| Compound | Symmetry | Functional | Remark | Result |
|---|---|---|---|---|
| VFe2Pt6 | Fmmm, orthorhombic | GGA-PBEsol | doubtful | unit-cell volume 503.2 Å³; number of atoms in the cell 36; volume per atom 13.98 Å³ |
| Rb3Zr2I7 | C2/c, monoclinic | GGA-PBEsol | - | unit-cell volume 3806 Å³; number of atoms in the cell 96; volume per atom 39.65 Å³ |
| SbCl3 | R3c, rhombohedral | PBE+D3 | - | unit-cell volume (hexagonal axes, 24 atoms) 729.4 Å³ |
| δ′-NbN | P6_3/mmc, hexagonal | PET-MAD-S 1.6 (machine-learned potential) | - | unit-cell volume (4 atoms) 42.87 Å³ |
| Sr2CuAuO4 | C2/m | LDA | - | unit-cell volume 226.9 Å³; number of atoms in the cell 16 |
| NiScAlS4 | Cc, monoclinic | r2SCAN+rVV10 | - | unit-cell volume (28 atoms) 500.1 Å³ |
| ordered Na1.5Li1.5P | P3m1, trigonal | RPBE | - | unit-cell volume 163.5 Å³; number of atoms in the cell 8; volume per atom 20.44 Å³ |
| SrPbCu2O2S2 | P3m1, trigonal | rVV10 | - | unit-cell volume (8 atoms) 150.9 Å³; volume per atom 18.86 Å³ |
| Ga7N3Sb2As2 | P1, triclinic | GGA-PBEsol | - | unit-cell volume (Z = 1) 254.0 Å³ |
| MnCu4Hg5 | P4/mmm, tetragonal | LDA | - | unit-cell volume (Z = 1) 154.5 Å³ |
| Na2Si3O7·H2O | P21/c | r2SCAN+rVV10 | - | unit-cell volume 721.2 Å³; number of formula units Z 4 |
| Zn3SSe2 | P-3m1, trigonal | r²SCAN | - | unit-cell volume 107.4 Å³; number of atoms in the cell 6 |
| Ni4Mg3Si3 | Pm | GGA-PBEsol | - | unit-cell volume 139.9 Å³; number of atoms in the cell 10 |
| PtPd2In | P4/mmm, tetragonal | r²SCAN | - | unit-cell volume 64.16 Å³; number of formula units Z 1 |
| C54-TiSi2 | - | MACE-MPA-0 (machine-learned potential) | - | unit-cell volume (24 atoms) 335.9 Å³; volume per atom 14.00 Å³ |
| CaLa5Te8 | I-4, tetragonal | r2SCAN+rVV10 | - | unit-cell volume 899.1 Å³; number of atoms in the cell 28; volume per atom 32.11 Å³ |
| SiTe | Cm, monoclinic | rVV10 | - | unit-cell volume 249.0 Å³; number of formula units Z 4 |
| YRhNi2 | C2/m, monoclinic | GAM | - | unit-cell volume (8 atoms) 125.3 Å³ |
| alpha-ThC2 | - | OFR2 | - | unit-cell volume (Z = 4) 183.7 Å³ |
| ordered Pt2Ge1.5Si1.5 | P-6m2, hexagonal | GGA-PBE | - | unit-cell volume (10 atoms) 173.2 Å³ |
| CdPbGeO4 | Pmc2_1, orthorhombic | r2SCAN+rVV10 | - | unit-cell volume (14 atoms) 192.1 Å³; volume per atom 13.72 Å³ |
| Zn3Cd | Pm-3m, cubic | MS-B86bl | - | unit-cell volume 66.51 Å³; number of formula units Z 1 |
| ordered Al2Si0.5Ge0.5S5 | P1, triclinic | r²SCAN | - | unit-cell volume 384.9 Å³; number of atoms in the cell 16 |
| PdSi | Pm-3m | PET-OMat-S (machine-learned potential) | - | unit-cell volume (2 atoms) 28.55 Å³ |
| NbV3O8 | Pm, monoclinic | r²SCAN | - | unit-cell volume (12 atoms) 137.2 Å³ |
| Rb2PtCd | Cmcm, orthorhombic | r²SCAN | - | unit-cell volume 542.6 Å³; number of atoms in the cell 16; volume per atom 33.91 Å³ |
| LaPtAuPb2 | P4/nmm, tetragonal | MS-PBEl | - | unit-cell volume (Z = 2) 249.9 Å³; volume per atom 24.99 Å³ |
| Sc5InN6 | P2/m, monoclinic | PET-OMAD-S (machine-learned potential) | - | unit-cell volume 136.5 Å³; number of formula units Z 1 |
| CaTe2O5 | P21/c | r2SCANh | - | unit-cell volume (Z = 4) 544.6 Å³ |
| KAlTe2 | I4/mcm | GGA-PBEsol | - | unit-cell volume (Z = 4) 496.9 Å³; volume per atom 31.06 Å³ |
| cubic ZnIn2S4 | Fd-3m, cubic | GGA-PBEsol | - | unit-cell volume (Z = 8) 1183 Å³; volume per atom 21.13 Å³ |
| MgMn4O8 | F-43m, cubic | GGA-PBE | - | unit-cell volume (52 atoms) 557.1 Å³ |